DFT results

Formula, Symmetry, Method, Result
Sc2In2N3, P4/mmm, r2SCAN meta-GGA, volume of the conventional unit cell (7 atoms) 100.2 Å³; volume per atom 14.31 Å³
Mg5STeSe3, Cm, r2SCAN meta-GGA, cell volume V 534.6 Å³; number of atoms in the cell 20
half-Heusler LiMgBi, -, GGA-PBEsol, volume of the conventional unit cell 307.2 Å³; number of atoms in the cell 12
high quartz (SiO2), -, SevenNet-0 (machine-learned potential), unit cell volume 126.2 Å³; number of formula units Z 3
AgInMo2O8, I-4, GGA-PBE, unit-cell volume 305.8 Å³; number of formula units Z 2
MgZn2S3, Imm2, r2SCAN meta-GGA, cell volume 247.0 Å³; number of atoms in the cell 12
Ni(VO)2(PO4)2·4H2O, I4/m, r2SCAN+U, conventional cell volume (Z = 2) 517.9 Å³
CoAg, P4/nmm, MACE-MPA-0 (machine-learned potential), conventional cell volume (Z = 2) 58.71 Å³; volume per atom 14.68 Å³
BiGa2O6, P42/mnm, r2SCAN meta-GGA, unit cell volume (18 atoms) 203.2 Å³
K2Lu3Zn5Ge5, P3m1, r2SCAN meta-GGA, unit cell volume 333.4 Å³; number of formula units Z 1
MnAlSn, I4mm, MACE-MPA-0 (machine-learned potential), unit cell volume (6 atoms) 101.8 Å³; volume per atom 16.97 Å³
Ba2MgO2Cl2, C2/m, r2SCAN meta-GGA, volume of the unit cell (Z = 2) 318.2 Å³; volume per atom 22.73 Å³
BiYF6, Fm-3m, GGA-PBEsol, cell volume V 694.4 Å³; number of formula units Z 4; volume per atom 21.70 Å³
PbRhF6, R-3, r2SCAN meta-GGA, cell volume (hexagonal axes) 361.3 Å³; number of atoms in the cell 24
CoBr2, P-3m1, GGA-PBE, unit cell volume 85.77 Å³; number of formula units Z 1
Ca6Al2Sb, Immm, r2SCAN meta-GGA, unit cell volume 1151 Å³; number of formula units Z 4
MgTi2Ga2, P4/mbm, PET-MAD-S 1.6 (machine-learned potential), conventional cell volume (10 atoms) 168.6 Å³; volume per atom 16.86 Å³
RuO4, C2/c, vdW-DF-C09, volume of the unit cell 280.2 Å³; number of atoms in the cell 20; volume per atom 14.01 Å³
Hf3TaSiGe, Ama2, GGA-PBEsol, unit-cell volume 426.2 Å³; number of atoms in the cell 24
Ga6N5P, P3m1, PET-MAD-S 1.6 (machine-learned potential), volume of the unit cell 151.0 Å³; number of atoms in the cell 12
BaCa2Mg, P4/mmm, r2SCAN+SOC, volume of the unit cell (4 atoms) 170.0 Å³
Pt3Ga7, Im-3m, r2SCAN meta-GGA, cell volume V (40 atoms) 680.8 Å³
Tb3Al, Pm-3m, SevenNet-0 (machine-learned potential), unit cell volume (4 atoms) 108.8 Å³
Lu3ZrN4, Pm-3m, r2SCAN meta-GGA, conventional cell volume 102.7 Å³; number of atoms in the cell 8
CaCoO(AsO4), P-1, r2SCAN meta-GGA, unit cell volume (16 atoms) 188.8 Å³
In3Ga3Se5Te, Cm, r2SCAN+rVV10, volume of the unit cell 670.9 Å³; number of atoms in the cell 24
CsK2As7, Cc, r2SCAN meta-GGA, volume of the conventional unit cell 1370 Å³; number of atoms in the cell 40
CsAlS2, C2/c, MACE-MPA-0 (machine-learned potential), unit cell volume 517.2 Å³; number of formula units Z 4
SrMoF6, C2, GGA-PBEsol, unit cell volume 270.1 Å³; number of formula units Z 2
SrZn2PtGe, I4mm, DFT-LDA, volume of the conventional unit cell (10 atoms) 189.4 Å³
KPbPO4, Pnma, r2SCAN meta-GGA, unit cell volume (Z = 4) 422.2 Å³; volume per atom 15.08 Å³
LaLuO3, Pnma, DFT-LDA, cell volume 276.7 Å³; number of formula units Z 4